With DFT-r2SCAN, we obtain for Cu3VTe3Se (R3m) a net magnetic moment of 0.00 μB/formula unit. With BEEF-vdW, we obtain for Fe2Rh5Pd (I4/mmm) a net magnetic moment of 0.00 μB/formula unit. With r2SCAN+rVV10, we obtain for spinel ZnGa2O4 (Fd-3m) a net magnetic moment of 0.00 μB/formula unit. Calculations on Rb2OsO4 (I4/mmm) with DFT-r2SCAN yield a net magnetic moment of 1.31 μB/formula unit. With HSE06+D3, we obtain for CsLa2I5 (Cmcm) a net magnetic moment of 0.00 μB/formula unit. Calculations on Fe7Pd (Im-3m) with WC yield a net magnetic moment of 18.37 μB/formula unit. With DFT (LDA), we obtain for CoNi4Cu3 (P2/m) (remark: another spin order may be lower) a net magnetic moment of 2.96 μB/formula unit. With DFT-r2SCAN, we obtain for Cs2NaCaF6 (Fm-3m) a net magnetic moment of 1.0 μB/formula unit. With DFT-r2SCAN, we obtain for La2NiPt4As3 (P-4m2) a net magnetic moment of 0.00 μB/formula unit. Calculations on Li2GaVO4 (I-4) with DFT-PBEsol (remark: another spin order may be lower) yield a net magnetic moment of 2.0 μB/formula unit. With DFT-HSE06, we obtain for Li2MgCoN2 (R3m) (remark: not the ground state) a net magnetic moment of 3.0 μB/formula unit. With DFT-r2SCAN, we obtain for Ra2PdH4 (Cmc21) a net magnetic moment of 0.00 μB/formula unit. With DFT-r2SCAN, we obtain for Ac7Rh5 (C2/m) a net magnetic moment of 0.00 μB/formula unit. Calculations on Ti5Ga (P-6m2) with DFT-PBE yield a net magnetic moment of 0.00 μB/formula unit. Calculations on Fe3Co3PdPt2Ni3 (Pm) with DFT-r2SCAN (remark: another spin order may be lower) yield a net magnetic moment of 17.34 μB/formula unit. Calculations on ZnGa4As4S (R3m) with DFT-r2SCAN yield a net magnetic moment of 0.00 μB/formula unit. Calculations on Cs2AuMnCl6 (P-3m1) with HSEsol (remark: another spin order may be lower) yield a net magnetic moment of 4.0 μB/formula unit. Calculations on VPd6In (P4/mmm) with DFT-HSE06 (remark: other calculations of this phase find no net moment) yield a net magnetic moment of 1.07 μB/formula unit. With DFT-r2SCAN, we obtain for BaSn (Cmcm) a net magnetic moment of 0.00 μB/formula unit. Calculations on Mn2FeO3 (P-3m1) with DFT-PBE yield a net magnetic moment of 0.00 μB/formula unit. With DFT-r2SCAN, we obtain for Li2CaGeO4 (I-42m) a net magnetic moment of 0.00 μB/formula unit. With DFT-r2SCAN, we obtain for Ta2Cr4Ge3C3 (C2/c) a net magnetic moment of 0.00 μB/formula unit. Calculations on ilmenite-type SnMnO3 with PBEsol+U yield a net magnetic moment of 0.00 μB/formula unit. Calculations on Tl2PbMo2O8 (R-3m) with DFT-r2SCAN yield a net magnetic moment of 0.00 μB/formula unit. Calculations on LaTh (P4/mmm) with DFT-r2SCAN yield a net magnetic moment of 0.00 μB/formula unit. Calculations on Ni4Mn3Cu (Fmm2) with r2SCAN+rVV10 (remark: another spin order may be lower) yield a net magnetic moment of 13.92 μB/formula unit. Calculations on Cs2LaReO6 (Fm-3m) with DFT-r2SCAN yield a net magnetic moment of 0.00 μB/formula unit. With r2SCAN+rVV10, we obtain for GaAsSe (R-3m) a net magnetic moment of 0.00 μB/formula unit. Calculations on ThMn2Si2 (I4/mmm) with r2SCAN+rVV10 yield a net magnetic moment of 0.00 μB/formula unit. With DFT-r2SCAN, we obtain for CaLuMn4Si4 (P4/mmm) a net magnetic moment of 0.00 μB/formula unit. Calculations on K2Sn(AsO4)2 (P-3) with DFT-r2SCAN yield a net magnetic moment of 0.00 μB/formula unit. Calculations on Nb2VSe4Te2 (P3m1) with vdW-DF yield a net magnetic moment of 0.89 μB/formula unit.